DFT results

scandium tungsten boride (ScWB3) (space group Cmcm) by r2SCAN -> cell volume (20 atoms) 198.6 Å³
Zr6PtSi2 (space group P-62m) by HSE06 -> cell volume 179.1 Å³, number of atoms in the cell 9
ordered Cs0.5K0.5NaTe (space group I-4m2) by PBEsol -> volume of the unit cell 1762 Å³, number of atoms in the cell 48, volume per atom 36.70 Å³
vanadium manganese boride (VMn2B4) (space group Immm) by r2SCAN -> unit cell volume (14 atoms) 114.1 Å³